First-principles data

| Compound | Symmetry | Case | Method | Result |
|---|---|---|---|---|
| Pb$_{3}$CdSSe$_{3}$ | P4mm | -0.5% biaxial strain parallel to (001) | r2SCAN | lattice strain Δd/d$_{0}$ of the (001) planes 0.157 % |
| SbAt$_{3}$ | R-3 | 2D sheet, 1 layer thick | v2-sregTM | effective mass of electrons 0.25 m0 |